First-principles data

r²SCAN with spin–orbit coupling predicts that n-type carriers in strontium tetrafluoroborate (Sr(BF4)2) in P-3m1 has a highest power factor over relaxation time (300 K) of 3.5 ×10¹⁰ W/(m K² s), a highest power factor over relaxation time (600 K) of 9.8 ×10¹⁰ W/(m K² s) and a highest power factor over relaxation time (900 K) of 17 ×10¹⁰ W/(m K² s).

HSE06 with spin–orbit coupling predicts that holes in Ir2TaScSb2 in Pmn21 has a highest power factor over relaxation time (300 K) of 5.9 ×10¹⁰ W/(m K² s), a highest power factor over relaxation time (600 K) of 12 ×10¹⁰ W/(m K² s) and a highest power factor over relaxation time (900 K) of 18 ×10¹⁰ W/(m K² s).

HSE06 gives n-type carriers in thulium pentaphosphide (TmP5) in P21/m a highest power factor over relaxation time (300 K) of 4.1 ×10¹⁰ W/(m K² s), a highest power factor over relaxation time (600 K) of 11 ×10¹⁰ W/(m K² s) and a highest power factor over relaxation time (900 K) of 21 ×10¹⁰ W/(m K² s).

r²SCAN with spin–orbit coupling predicts that holes in orthorhombic Ru2Ge3 (remark: The undoped crystal's own electrons and holes change the coefficient by 10 μV/K or more up to 10¹⁸ per cm³ at 600 K and up to 10¹⁹ at 900 K, and the second set's often at heavier doping and lower temperature too. Those values hang on the gap, and on giving electrons and holes the same relaxation time. In the DFT code and without spin-orbit coupling, HSE06 gives these bands a gap of 0.87 eV) has a highest power factor over relaxation time (300 K) of 2.5 ×10¹⁰ W/(m K² s), a highest power factor over relaxation time (600 K) of 6.5 ×10¹⁰ W/(m K² s) and a highest power factor over relaxation time (900 K) of 11 ×10¹⁰ W/(m K² s).

HSE06 with spin–orbit coupling predicts that holes in TiCa6O8 in Fm-3m has a highest power factor over relaxation time (300 K) of 18 ×10¹⁰ W/(m K² s), a highest power factor over relaxation time (600 K) of 33 ×10¹⁰ W/(m K² s) and a highest power factor over relaxation time (900 K) of 37 ×10¹⁰ W/(m K² s).

r²SCAN with spin–orbit coupling gives electrons in RuPSe in P21/c (remark: The undoped crystal's own electrons and holes change the coefficient by 10 μV/K or more up to 10¹⁹ per cm³ at 600 K and up to 10²⁰ at 900 K, and the second set's often at heavier doping and lower temperature too. Those values, of which some even have their sign reversed, hang on the gap, and on giving electrons and holes the same relaxation time. r2SCAN usually makes a gap too narrow. HSE06 gives these bands a gap of 0.81 eV) a highest power factor over relaxation time (300 K) of 6.9 ×10¹⁰ W/(m K² s), a highest power factor over relaxation time (600 K) of 21 ×10¹⁰ W/(m K² s) and a highest power factor over relaxation time (900 K) of 39 ×10¹⁰ W/(m K² s).

r²SCAN with spin–orbit coupling predicts that holes in SnHgAg2Te2S2 in Fmm2 (remark: The undoped crystal's own electrons and holes change the coefficient by 10 μV/K or more up to 10¹⁹ per cm³ at 300 K, up to 10²⁰ at 600 K and up to 10²⁰ at 900 K, and the second set's often at heavier doping and lower temperature too. Those values, of which some even have their sign reversed, hang on the overlap, and on giving electrons and holes the same relaxation time. r2SCAN can close a real gap. HSE06 gives these bands a gap of 0.29 eV) has a highest power factor over relaxation time (300 K) of 22 ×10¹⁰ W/(m K² s), a highest power factor over relaxation time (600 K) of 42 ×10¹⁰ W/(m K² s) and a highest power factor over relaxation time (900 K) of 52 ×10¹⁰ W/(m K² s).

HSE06 with spin–orbit coupling predicts that holes in ScYN2 in R-3m has a highest power factor over relaxation time (with a coefficient of at least 100 microvolt per K, 300 K) of 9.8 ×10¹⁰ W/(m K² s).

r²SCAN with spin–orbit coupling gives n-type carriers in Be2Si2AsP3 in C2 a highest power factor over relaxation time (with a coefficient of at least 100 microvolt per K, 300 K) of 5.4 ×10¹⁰ W/(m K² s) and a highest power factor over relaxation time (with a coefficient of at least 100 microvolt per K, 600 K) of 25 ×10¹⁰ W/(m K² s).